r²SCAN with HSE06 band edges predicts that the hydrogen interstitial (H<sub>i</sub>) in La(CN<sub>2</sub>)Cl (P2<sub>1</sub>/m) has a (1+/1-) CTL above the VBM of 2.98 eV and a (1+/1-) CTL below the CBM of 1.68 eV.

r²SCAN with HSE06 band edges gives Nb<sub>3</sub>In in contact with 3C-SiC(110) (remark: this method failed its lab check) an n-type Schottky barrier height of 0.23 eV and a p-type Schottky barrier height of 1.99 eV.

r2SCAN meta-GGA predicts that AgGa<sub>8</sub>Al<sub>2</sub> (P4/mmm) has an electron occupation of the 3p subshell per aluminum atom of 1.8 and an aluminum 3p band centre (filled states only, Fermi level at zero) of -4.99 eV.

r2SCAN meta-GGA predicts that the (131) face of Hf<sub>3</sub>PN (Cmcm) has a surface energy per unit area of 1.95 J/m^2.

r2SCAN meta-GGA predicts that NaTlO<sub>2</sub> (R-3m) has a largest phonon frequency in the Brillouin zone of 468 cm-1, a highest Γ-point LO phonon wavenumber of 468 cm-1, an average phonon wavenumber of 244 cm-1, an equivalent Debye temperature for the first phonon frequency moment of 469 K, a widest gap in the phonon density of states of 0 cm-1 and a ZPVE of 45.5 meV atom⁻¹.

r2SCAN meta-GGA predicts that Sc4PdPt2Ag (R-3m) has a formation energy per atom of -0.98 eV/atom.

r2SCAN meta-GGA predicts that B11 TiAu (P4/nmm) (-1% biaxial strain in the (001) plane) has an ε<sub>⊥</sub> (normal to the (001) plane) of 1.326 %.

r2SCAN meta-GGA predicts that Sr<sub>3</sub>InGa<sub>3</sub> (C2/m) has a plasma frequency ω<sub>p</sub> of 2.17 eV, a √⟨v_F²⟩ of 3.20 ×10⁵ m/s, a ρ<sub>0</sub> × λ of 37.3 ×10⁻¹⁶ Ω m², a minimum plasma frequency of 1.85 eV, a maximum plasma energy ħω_p of 2.57 eV and a ρ × λ (best axis) of 27.0 ×10⁻¹⁶ Ω m².

PBEsol+DMFT predicts that Mo<sub>2</sub>ZrS<sub>3</sub>Te<sub>3</sub> (P3m1) has a largest long-lived d-shell local moment in the paramagnetic state of 0.760 μB, a largest instantaneous d-shell magnetic moment of 2.017 μB and a quasiparticle mass enhancement of 1.337.

HSE06 hybrid DFT predicts that a substitutional tungsten impurity at the aluminum site (WAl) in non-crystalline AlMgO (atomic ratio Al:Mg:O = 28.6:14.3:57.1) (mean over sites) (remark: this method missed its lab check; a learned potential made the glass) has an ε<sub>vert</sub>(+3→+2) − E<sub>VBM</sub> of 3.27 eV, an energy separation from the vertical +3 → +2 level up to the conduction band edge of 1.90 eV, an ε<sub>vert</sub>(+2→+3) − E<sub>VBM</sub> of 0.33 eV, an energy separation from the vertical +2 → +3 level up to the conduction band edge of 4.84 eV, an ε<sub>vert</sub>(+2→+1) − E<sub>VBM</sub> of 4.41 eV and an energy separation from the vertical +2 → +1 level up to the conduction band edge of 0.77 eV.

r2SCAN meta-GGA predicts that NiPt<sub>9</sub>Zn<sub>2</sub> (P4/mmm) has a magnitude of the Ni spin magnetic moment with spin-orbit coupling of 0.97 μB.

r²SCAN+rVV10 gives a neutral tellurium vacancy (VTe) in defect chalcopyrite HgIn<sub>2</sub>Te<sub>4</sub> a M<sub>tot</sub>(with vacancy) − M<sub>tot</sub>(pristine) of 0.00 μB.

MACE-MPA-0 (machine-learned potential) gives TiSn3S5Se3 (R3m) a C<sub>44</sub> of 15.73 GPa, a Poisson's ratio (Hill) of 0.253, a longitudinal sound velocity v<sub>l</sub> (polycrystalline) of 3.538 km/s, a transverse sound velocity v<sub>t</sub> of the polycrystalline aggregate of 2.036 km/s and a Debye temperature (elastic) of 232.8 K.

r²SCAN+rVV10 with HSE06 band edges gives an oxygen-on-chlorine antisite defect (OCl) in matlockite-type BiOCl a zero-phonon transition energy for electron capture by the q = 0 defect of 2.52 eV, a Franck-Condon shift d<sub>FC</sub> for capture of an electron by a center of charge 0 of 1.43 eV, an average phonon energy ⟨ħω⟩ for electron trapping at a defect of charge 0 of 30 meV, a S (Huang–Rhys, lower bound) for e⁻ capture at q = 0 of 46.9, a configuration-coordinate crossing-point barrier for electron capture by the 0 charge state of 0.21 eV and a peak photon energy emitted if electron capture by the 0 charge state is radiative of 1.09 eV.

r2SCAN meta-GGA gives SrPdZn (Pnma) an ε<sub>1</sub> at 633 nm of -6.1 and an imaginary part of the dielectric function at 633 nm of 18.

PBEsol+D3(BJ) gives a substitutional silicon impurity at the arsenic site (SiAs) (site 1 of 3) in ordered GaP<sub>0.2</sub>As<sub>0.6</sub>Sb<sub>0.2</sub> (R3m) (1 in 12) a calculated occupied-unoccupied gap of 0.000 eV.

r2SCAN meta-GGA predicts that CeMgTcN<sub>3</sub> (P2<sub>1</sub>/m) has a mean net atomic charge of Ce from Bader analysis of 1.97 e, a mean net atomic charge of Mg from Bader analysis of 1.70 e, a mean net atomic charge of Tc from Bader analysis of 1.11 e and a mean net atomic charge of N from Bader analysis of -1.59 e.

r²SCAN+rVV10 predicts that CsBi<sub>4</sub>Te<sub>6</sub> (C2/m) has an energy above the ground-state hull of 7 meV atom⁻¹, a crystal binding energy relative to isolated atoms of 2.80 eV/atom, a theoretical density of 7.07 g/cm^3 and a spin-orbit-corrected formation energy per atom of -0.378 eV/atom. Measurements on it find a density of 7.088 g/cm³ (single crystal, 293 K, X-ray density, single-crystal X-ray diffraction).

r2SCAN meta-GGA gives IrO<sub>3</sub> (P6<sub>3</sub>22) (remark: metallic, and in good metals electrons carry most of the heat) a Pugh's ductility index (B/G) of 1.64, a longitudinal wave velocity of 6.10 km/s, a transverse sound velocity of 3.54 km/s, a v<sub>m</sub> of 3.93 km/s, a Debye temperature of 535 K and a theoretical minimum κ<sub>L</sub> of 1.5 W/m-K.

r²SCAN+rVV10 gives ZrP<sub>2</sub>Se<sub>6</sub> (P4<sub>2</sub>/m) an electron occupation of the 4d subshell per zirconium atom of 2.7, a mean energy of the filled zirconium 4d states measured from the valence band edge of -2.67 eV, an electron occupation of the 3p subshell per phosphorus atom of 3.0, an electron occupation of the 4p subshell per selenium atom of 4.4 and a mean energy of the filled selenium 4p states measured from the valence band edge of -2.61 eV.

r²SCAN shifted to the HSE06 gap gives CsRbTcO<sub>4</sub> (P2<sub>1</sub>/m) a calculated offset of the absorption onset above the band gap of 0.02 eV, a direct optical absorption onset E<sub>onset</sub> at 10 μm⁻¹ of 5.34 eV, an optical absorption coefficient for vertical transitions at a wavelength of 589 nm of 0.00 per μm and a theoretical maximum power conversion efficiency of a 0.5 μm thick solar cell from direct absorption of 8.8 %.

r²SCAN with spin–orbit coupling predicts that Hf<sub>2</sub>CoPt<sub>9</sub> (P4/mmm) has a magnetocrystalline anisotropy coefficient of 0.57 MJ/m³ and a magnetocrystalline energy of 0.66 meV per magnetic atom.

r²SCAN+rVV10 gives a film of tetragonal SrO<sub>2</sub>(001) on 4H-CdBr<sub>2</sub>(0001) [4H polytype] an interface separation energy of 0.30 J/m^2, a minimum interfacial distance of 3.17 angstrom and an interface dipole barrier of -0.06 eV.

r2SCAN meta-GGA gives ScRh6Al5 (Cmmm) a maximum ρλ over the transport axes of 21.8 ×10⁻¹⁶ Ω m².